When NbIrTiAl (F-43m, cubic) is calculated with vdW-DF-C09 (remark: not the ground state), the cell volume is 248.3 Å³ and the number of formula units Z is 4.
We ran SevenNet-l3i5+D3(BJ) (machine-learned potential) on LaOBiSe2 (P4/nmm, tetragonal) and found that its unit cell volume is 244.9 Å³ and its number of formula units Z is 2.
When Al3As2N (Cmc2_1, orthorhombic) is calculated with PET-OMat-S+D3(BJ) (machine-learned potential), the unit-cell volume is 419.5 Å³ and the number of atoms in the cell is 24.
When Zr5AlPb3 (P6_3/mcm, hexagonal) is calculated with r2SCAN, the unit cell volume is 400.9 Å³ and the number of atoms in the cell is 18.
When CaScB4 (P6/mmm, hexagonal) is calculated with r2SCAN, the cell volume is 66.47 Å³ and the number of atoms in the cell is 6.
We ran r2SCAN on EuSb2O4Br (P4/mmm, tetragonal) and found that its unit cell volume is 133.2 Å³ and its number of atoms in the cell is 8.
We ran HSE06+D3 on FeOCl-type titanium nitride iodide and found that its volume of the conventional unit cell (6 atoms) is 118.0 Å³.
When BiSbTe3 (P3m1, trigonal) is calculated with rev-vdW-DF2, the unit cell volume is 505.3 Å³ and the number of atoms in the cell is 15.
We ran r2SCAN on silylsodium (Pnma, orthorhombic) and found that its cell volume V (20 atoms) is 254.4 Å³ and its volume per atom is 12.72 Å³.
We ran r2SCAN on Mg2PtCu (Fm-3m, cubic) and found that its volume of the conventional unit cell is 245.1 Å³, its number of formula units Z is 4 and its volume per atom is 15.32 Å³.
When BeCd4Se2S3 (C2) is calculated with PBEsol, the volume of the conventional unit cell is 468.6 Å³ and the number of formula units Z is 2.
We ran HSE06 on CsH2PO3S (Cm, monoclinic) and found that its cell volume V (Z = 2) is 276.2 Å³ and its volume per atom is 17.26 Å³.
We ran PBE on CuBS2 (R3m, rhombohedral) and found that its cell volume (hexagonal axes, 12 atoms) is 177.9 Å³.
We ran BEEF-vdW on Fe6GaIn (P4/mmm, tetragonal) and found that its volume of the unit cell is 105.3 Å³, its number of atoms in the cell is 8 and its volume per atom is 13.16 Å³.
We ran MACE-MPA-0 (machine-learned potential) on PbGaAlSe4 (P4/nbm) and found that its conventional cell volume is 385.1 Å³ and its number of atoms in the cell is 14.
When SrY2S3 (P-3m1, trigonal) is calculated with r2SCAN, the unit cell volume (Z = 1) is 137.4 Å³.
We ran r²SCAN+rVV10 on MgInBi (F-43m) and found that its volume of the unit cell (Z = 4) is 346.2 Å³.
We ran SevenNet-0 (machine-learned potential) on BaCaSnO4 (Cmcm, orthorhombic) and found that its unit cell volume (28 atoms) is 439.3 Å³.
When NbCrN2 (Pmm2) is calculated with PBEsol, the conventional cell volume (4 atoms) is 37.12 Å³.
We ran PBEsol on Ga6P3Sb2As (Pm, monoclinic) and found that its volume of the unit cell is 277.2 Å³ and its number of atoms in the cell is 12.
We ran MACE-MPA-0+D3(BJ) (machine-learned potential) on Cs2CeI5Br (Cm) and found that its unit-cell volume is 807.6 Å³ and its number of formula units Z is 2.
When Zn4SSe2Te (Amm2) is calculated with PBEsol, the unit cell volume is 367.0 Å³ and the number of formula units Z is 2.
When FePdSi2 (P2_1, monoclinic) is calculated with PBE, the cell volume (8 atoms) is 100.9 Å³.
When Tb4Zr2N5 (P-3m1, trigonal) is calculated with r2SCAN, the conventional cell volume is 168.0 Å³ and the number of atoms in the cell is 11.